Within DFT-r2SCAN, Li2Ti2RhIrGa2 (P-4m2) is found to have a J_s of 0.17 T and a spin polarization at the Fermi level of -30 %.

LaCoAsN (P4/nmm) was studied in DFT-r2SCAN, where its J_s equals 0.11 T and its spin polarization at the Fermi level equals 18 %.

trigonal La3Rh9P2 (P-3m1) was studied in DFT-r2SCAN, where its J_s equals 0.050 T and its spin polarization at the Fermi level equals -33 %.

NiMn5Cl12 (C2/m) was studied in r2SCAN+U+rVV10, where its J_s equals 0.38 T.

Within r2SCAN+rVV10, monoclinic Rb3U2NpS6 (C2/m) is found to have a J_s of 0.34 T and a spin polarization at the Fermi level of 100 %.

Within DFT-r2SCAN, tetragonal Fe2Co (I4/mmm) is found to have a J_s of 2.51 T and a spin polarization at the Fermi level of -14 %. Measurements on Fe2Co (phase not stated) find a saturation magnetisation of 2.43 T (298 K, saturation induction, approximate composition).

cubic Fr2NaEuCl6 (Fm-3m) was studied in r2SCAN+rVV10, where its J_s equals 0.22 T.

Within DFT-r2SCAN, orthorhombic SrIrO3 (Cmcm) is found to have a J_s of 0.00 T and an energetic preference for ferromagnetism over the lowest-lying alternative ordering of -7 meV per magnetic atom.

Within DFT-r2SCAN, hexagonal Gd2Co2Br (P-6m2) is found to have a J_s of 1.33 T and a spin polarization at the Fermi level of 50 %.

Within r2SCAN+rVV10, monoclinic KCa2PuBr8 (P2/m) is found to have a J_s of 0.14 T.

Within r2SCAN+rVV10, monoclinic Cs2YPuS4 (P2/m) is found to have a J_s of 0.25 T.

Within r2SCAN+rVV10, C10H32CuN2O14P4 (P-1) is found to have a J_s of 0.022 T.

Within r2SCAN+U, monoclinic Ca3CeV4O12 (Pm) is found to have a J_s of 0.047 T and a spin polarization at the Fermi level of 41 %.

Within DFT-r2SCAN, cubic Cr2MnFe (F-43m) is found to have a J_s of 0.70 T and a spin polarization at the Fermi level of 96 %.

tetragonal ScFeSi (I4/mmm) was studied in DFT-r2SCAN, where its J_s equals 0.51 T and its spin polarization at the Fermi level equals -28 %.

monoclinic NiPt5 (C2/m) was studied in DFT-r2SCAN, where its J_s equals 0.36 T and its spin polarization at the Fermi level equals -15 %.